We ran DFT (r2SCAN) on V₂TiHfN₄ (Pmm2, no. 25) (-1.6% uniaxial strain along [001]) and found that its a-axis lattice constant is 3.044 angstrom, its length of lattice vector b is 4.285 angstrom, its c is 5.910 angstrom, its calculated density is 8.279 g/cc, its average distance from each atom to its closest neighbor is 2.078 angstrom and its minimum first-shell distance around Ti is 2.052 angstrom.
We ran HSE06+D3 on SnHf₄S₉Se (P3m1, no. 156) (at 4 GPa) and found that its a-axis lattice constant is 3.577 angstrom, its c is 28.04 angstrom, its calculated density is 6.415 g/cc, its average distance from each atom to its closest neighbor is 2.523 angstrom, its minimum first-shell distance around Se is 2.626 angstrom and its maximum first-shell Se–neighbour separation r_max is 2.626 angstrom.
When Ni₂PtCo₂Mn₃ (Fmm2, no. 42) (+2.4% biaxial strain in the (001) plane) is calculated with DFT (PBEsol) (remark: doubtful), the a-axis lattice constant is 7.219 angstrom, the length of lattice vector b is 7.294 angstrom, the c is 7.136 angstrom, the calculated density is 10.52 g/cc, the average distance from each atom to its closest neighbor is 2.487 angstrom and the minimum first-shell distance around Pt is 2.528 angstrom.
When δ-diyttrium trisulfide is calculated with DFT (r2SCAN), the a-axis lattice constant is 10.199 angstrom and the c is 17.642 angstrom.